Calculations on TiVTc2 [Fm-3m, #225] with DFT-r2SCAN yield a conventional cell volume (16 atoms) of 226.1 Å³.
Calculations on Ti2InC MAX phase with PET-OMAD-S (machine-learned potential) yield a cell volume V of 117.3 Å³ and a number of formula units Z of 2.
With WC, we obtain for Na2SrSiSe4 [I-42m] a conventional cell volume of 427.8 Å³ and a number of atoms in the cell of 16.
Calculations on Y10CdAg [I4/mmm, #139] with PET-MAD-S 1.6 (machine-learned potential) yield a cell volume V (Z = 2) of 733.4 Å³.